Calculated properties

zinc-blende gallium mononitride by DFT (r2SCAN) → root-mean-square displacement of Ga along one axis at 0 K 0.035 angstrom, root-mean-square displacement of N along one axis at 0 K 0.048 angstrom
Ba2MnPt3Sn4 (P-4m2) by DFT (r2SCAN) → ΔE_f -0.75 eV atom⁻¹